DFT results

r²SCAN gives Pd2Co in Immm, No. 71 a calculated density of 10.83 g/cm³, an E_hull (compound itself excluded from the hull) of 31 meV atom⁻¹, an E_coh of 4.29 eV/atom and a DOS at the Fermi level of 0.60 per eV per atom. r²SCAN predicts that a low-temperature monoclinic BiBaO3(111) slab in P21/c, No. 14 (top layer 2 O, then 2 O and O) has a half the trace of the surface stress tensor (tensile positive) of 0.0 N/m. r²SCAN gives FeMn3 in Pmm2, No. 25 a 11 component of the elastic stiffness tensor in Voigt notation of 237 GPa, a 12 component of the elastic stiffness tensor in Voigt notation of 13.8 GPa, a 13 component of the elastic stiffness tensor in Voigt notation of 37.9 GPa, a 22 component of the elastic stiffness tensor in Voigt notation of 221 GPa, a 23 component of the elastic stiffness tensor in Voigt notation of 46.6 GPa and a 33 component of the elastic stiffness tensor in Voigt notation of 159 GPa. r2SCAN+rVV10 gives amorphous indium silicon magnesium oxide (In0.58Si0.25Mg0.17O1.54) (remark: a learned potential made the glass) a mass density (ρ) of 5.314 g/cm³, a modulus of elasticity in tension of 109.828 GPa, a mean coordination of the cations of 5.142, a mean bond length of 2.041 Å and a ΔE_form of -2.295 eV/atom. r2SCAN+rVV10 gives Co2BPSe6 in P21/m, No. 11 a calculated density of 5.51 g/cm³, an E_hull (compound itself excluded from the hull) of -17 meV atom⁻¹ and an E_coh of 3.94 eV/atom. r2SCAN+rVV10 gives a-Al23.5Hf6Zr6Si1.9O62.8 (remark: a learned potential made the glass) a Cahill-Pohl lower limit to the thermal conductivity at 300 K of 1.2 W m⁻¹ K⁻¹, a glass-limit thermal conductivity from Cahill's formula for T ≫ ΘD of 1.5 W m⁻¹ K⁻¹, a P-wave velocity VP of 6.43 km s⁻¹ and a vT of 3.44 km s⁻¹. r2SCAN+SOC predicts that n-type carriers in zincblende ZnPo (remark: The undoped crystal's own electrons and holes change the coefficient by 10 μV/K or more up to 10¹⁸ per cm³ at 300 K, up to 10¹⁸ at 600 K and up to 10¹⁹ at 900 K, and the second set's often at heavier doping and lower temperature too. Those values hang on the gap, and on giving electrons and holes the same relaxation time. r2SCAN can close a real gap. HSE06 gives these bands no gap) has a Seebeck coefficient S at T = 900 K and doping concentration 1e+18 cm⁻³ of -61 μV/K and a Seebeck coefficient S at T = 900 K and doping concentration 1e+19 cm⁻³ of -96 μV/K. r²SCAN gives InAg2SeS2 in Cc, No. 9 a unit-cell parameter a of 7.191 Å, a unit cell dimension b of 12.53 Å, a c-axis lattice parameter of 7.101 Å, a calculated density of 5.255 g/cm³, an average nearest-neighbour interatomic distance of 2.493 Å and a β (conventional cell) of 110.7 °.